Calculated properties

r²SCAN run on VIrGe [F-43m, #216] finished: electron effective mass = 0.47 mₑ
r2SCAN+U+rVV10 run on AgCoCl3 [C2/c] finished: electron effective mass = 8.70 mₑ
r²SCAN run on RbCaCuH4 [P2_1/m, #11] finished: electron effective mass = 0.67 mₑ
r²SCAN run on Pb3MgSe4 [R-3m, #166] finished: electron effective mass = 0.25 mₑ